| compound | symmetry | method | result |
|---|---|---|---|
| trigonal Ga3Al3P2As4 | P3m1, No. 156 | LDA | cell volume V (Z = 1) 257.3 Å³ |
| Ir6SnGe | P42/mcm | r²SCAN | cell volume V (16 atoms) 241.0 Å³; volume per atom 15.06 Å³ |